First-principles data

Ti4C3N in Pm-3m; GFN1-xTB (tight binding); unit cell volume (8 atoms) 77.32 Å³; volume per atom 9.665 Å³
NdNbO4 in I41/a; PET-OMat-S (machine-learned potential); cell volume 334.3 Å³; number of atoms in the cell 24